OsCaSrH₆ (No. 216) by PW91 -> volume of the unit cell 414.9 Å³, number of atoms in the cell 36
BaP₃ (No. 12) by AM05 -> volume of the unit cell 389.6 Å³, number of formula units Z 4
NiCo₂Fe (No. 119) by EAM (force field) -> volume of the unit cell (8 atoms) 89.56 Å³
GaCuU (No. 194) by DFT-PBEsol -> volume of the unit cell (6 atoms) 100.3 Å³